Computed values

When olivine magnesium manganese silicate is calculated with r2SCAN+U, the overpotential of oxygen evolution is 0.65 V, the free energy of the step from OH to O is 1.88 eV, the free energy of adsorbed OH is 0.43 eV and the distance from 1.6 eV of the free energy of the step from OH to O is 0.28 eV.